Simulation summary

At the r²SCAN level, tetragonal CuZn2GaS4(101) surface (I-42m) (terminated by half a plane of Cu over S) shows a half the trace of the surface stress tensor (tensile positive) of -0.3 N/m.
At the mBEEF level, monoclinic La4S2TeSeH4 (C2/m) ((001) biaxial strain, ε = +0.8%) shows a calculated direct band gap of 2.582 eV.
At the r2SCAN+rVV10 level, Ba4PdCu (P2/m) shows an exfoliation energy of 31.8 meV/Å^2, an E_exf per atom of 196 meV/atom, a single-layer electronic density of states at the Fermi energy of 0.89 per eV per atom, a work function of the layer of 2.47 eV and a geometric thickness of one layer (without vdW radii) of 3.33 Å.
According to r²SCAN, CsMgAgS2 (Cmme) (-3% biaxial strain in the (010) plane) has a lowest optical phonon frequency at Γ (imaginary shown as negative) of 30.85 cm^-1.
At the PET-OMat-S (machine-learned potential) level, Ca3CdO (Pm-3m) shows a bulk elastic modulus of 45 GPa.
According to r²SCAN, tetragonal LaAu5Zn (I-4m2) has a zz component of the La electric-field-gradient tensor in its principal axis system of -2.63 ×10²¹ V/m², a La quadrupolar asymmetry parameter ηQ of 0.00, an unsigned quadrupole coupling constant (QCC) of La of 13.1 MHz, a maximum lanthanum nuclear quadrupole resonance (NQR) frequency of 2.81 MHz, a zz component of the Zn electric-field-gradient tensor in its principal axis system of -3.21 ×10²¹ V/m² and a Zn quadrupolar asymmetry parameter ηQ of 0.00.
At the r2SCAN+rVV10 level, triclinic BaHfSe3 (P-1) shows an average Bader volume per Ba atom of 28.3 Å3, an average Bader volume per Hf atom of 12.9 Å3 and an average Bader volume per Se atom of 33.5 Å3.
At the r2SCAN+rVV10 level, an Y3Al5O12(110)/ZnTe(110) junction shows a minimum interfacial distance of 1.92 Å.
At the r²SCAN level, monoclinic In4Sn (C2/m) shows an unscreened plasma frequency of 9.10 eV, a vF,rms of 13.9 ×10⁵ m/s, a figure of merit ρ0λ of 8.60 ×10⁻¹⁶ Ω m², a lowest free-carrier plasma energy of 8.61 eV, a maximum Drude plasma frequency of 9.47 eV and a product of resistivity and electron mean free path along the most favourable axis of 7.84 ×10⁻¹⁶ Ω m².
At the r2SCAN+SOC level, LiErGe (P-62m) (remark: The undoped crystal's own electrons and holes change the coefficient by 10 μV/K or more up to 10²⁰ per cm³ at 300 K, up to 10²⁰ at 600 K and up to 10²¹ at 900 K, and the second set's often at heavier doping and lower temperature too. Those values, of which some even have their sign reversed, hang on the overlap, and on giving electrons and holes the same relaxation time. r2SCAN can close a real gap. In the DFT code and without spin-orbit coupling, HSE06 gives these bands no gap) shows a Seebeck coefficient Sa of the undoped material at 300 K of 9 uV/K, a Seebeck coefficient Sa of the undoped material at 600 K of 28 uV/K, a Seebeck coefficient Sa of the undoped material at 900 K of 42 uV/K, a thermoelectric power of the undoped crystal parallel to the c axis at 300 K of -56 uV/K, a thermoelectric power of the undoped crystal parallel to the c axis at 600 K of -57 uV/K and a thermoelectric power of the undoped crystal parallel to the c axis at 900 K of -53 uV/K.
At the r²SCAN level, hexagonal Y5MgAl3 (P63/mcm) shows a volume of 25.8 Å³/atom.
According to HSE, trigonal Mg3BiSb (P3m1) has a calculated Eg^dir of 1.03 eV and a calculated band gap with SOC of 0.00 eV.